According to r2SCAN, BiCu2O6As (Pnma) has a heat capacity Cv at 50 K of 39 J/(mol K), a heat capacity Cv at 100 K of 90 J/(mol K), a heat capacity Cv at 200 K of 156 J/(mol K), a heat capacity Cv at 298 K of 192 J/(mol K), a heat capacity Cv at 600 K of 231 J/(mol K) and a heat capacity Cv at 1000 K of 242 J/(mol K).

At the r2SCAN level, Ba4NaB3N6 (Im-3m) shows a heat capacity Cv at 50 K of 81 J/(mol K), a heat capacity Cv at 100 K of 162 J/(mol K), a heat capacity Cv at 200 K of 232 J/(mol K), a heat capacity Cv at 298 K of 266 J/(mol K), a heat capacity Cv at 600 K of 311 J/(mol K) and a heat capacity Cv at 1000 K of 332 J/(mol K).

According to r2SCAN, weberite-type TaSm3O7 (C222_1) has a heat capacity Cv at 50 K of 44 J/(mol K), a heat capacity Cv at 100 K of 102 J/(mol K), a heat capacity Cv at 200 K of 180 J/(mol K), a heat capacity Cv at 298 K of 220 J/(mol K), a heat capacity Cv at 600 K of 257 J/(mol K) and a heat capacity Cv at 1000 K of 268 J/(mol K).

According to r2SCAN, Li2Cu3(SeO3)2(SeO4)2 (C2/c) has a heat capacity Cv at 50 K of 83 J/(mol K), a heat capacity Cv at 100 K of 191 J/(mol K), a heat capacity Cv at 200 K of 340 J/(mol K), a heat capacity Cv at 298 K of 426 J/(mol K), a heat capacity Cv at 600 K of 524 J/(mol K) and a heat capacity Cv at 1000 K of 554 J/(mol K).

According to r2SCAN+U, FeYSr2O5 (Cmc2_1) has a heat capacity Cv at 50 K of 32.4 J/(mol K), a heat capacity Cv at 100 K of 88.2 J/(mol K), a heat capacity Cv at 200 K of 155.7 J/(mol K), a heat capacity Cv at 298 K of 186.3 J/(mol K), a heat capacity Cv at 600 K of 213.3 J/(mol K) and a heat capacity Cv at 1000 K of 220.5 J/(mol K).

At the r2SCAN+rVV10 level, Sc2CF2 (P-3m1) shows a heat capacity Cv at 50 K of 7.5 J/(mol K), a heat capacity Cv at 100 K of 36.0 J/(mol K), a heat capacity Cv at 200 K of 80.0 J/(mol K), a heat capacity Cv at 298 K of 100.0 J/(mol K), a heat capacity Cv at 600 K of 117.5 J/(mol K) and a heat capacity Cv at 1000 K of 122.0 J/(mol K).

According to r2SCAN, NZP-type NaZr2As3O12 has a heat capacity Cv at 50 K of 67 J/(mol K), a heat capacity Cv at 100 K of 157 J/(mol K), a heat capacity Cv at 200 K of 270 J/(mol K), a heat capacity Cv at 298 K of 329 J/(mol K), a heat capacity Cv at 600 K of 407 J/(mol K) and a heat capacity Cv at 1000 K of 432 J/(mol K).

At the r2SCAN level, Nb3AsP6O24 (R3) shows a heat capacity Cv at 50 K of 95 J/(mol K), a heat capacity Cv at 100 K of 228 J/(mol K), a heat capacity Cv at 200 K of 425 J/(mol K), a heat capacity Cv at 298 K of 551 J/(mol K), a heat capacity Cv at 600 K of 731 J/(mol K) and a heat capacity Cv at 1000 K of 799 J/(mol K).

According to r2SCAN, Gd3AlO6 (Cmc21) has a heat capacity Cv at 50 K of 33 J/(mol K), a heat capacity Cv at 100 K of 84 J/(mol K), a heat capacity Cv at 200 K of 157 J/(mol K), a heat capacity Cv at 298 K of 194 J/(mol K), a heat capacity Cv at 600 K of 232 J/(mol K) and a heat capacity Cv at 1000 K of 243 J/(mol K).

According to r2SCAN, LiO2 (Pbca) has a heat capacity Cv at 50 K of 9.9 J/(mol K), a heat capacity Cv at 100 K of 29.1 J/(mol K), a heat capacity Cv at 200 K of 50.1 J/(mol K), a heat capacity Cv at 298 K of 58.8 J/(mol K), a heat capacity Cv at 600 K of 68.4 J/(mol K) and a heat capacity Cv at 1000 K of 72.3 J/(mol K).

At the r2SCAN+U level, NiSr2TeO6 (I4/m) shows a heat capacity Cv at 50 K of 37 J/(mol K), a heat capacity Cv at 100 K of 95 J/(mol K), a heat capacity Cv at 200 K of 164 J/(mol K), a heat capacity Cv at 298 K of 199 J/(mol K), a heat capacity Cv at 600 K of 234 J/(mol K) and a heat capacity Cv at 1000 K of 243 J/(mol K).

According to r2SCAN, GaZn2AgSe4 (Pm) has a heat capacity Cv at 50 K of 76.0 J/(mol K), a heat capacity Cv at 100 K of 139.2 J/(mol K), a heat capacity Cv at 200 K of 180.0 J/(mol K), a heat capacity Cv at 298 K of 190.4 J/(mol K), a heat capacity Cv at 600 K of 196.8 J/(mol K) and a heat capacity Cv at 1000 K of 198.4 J/(mol K).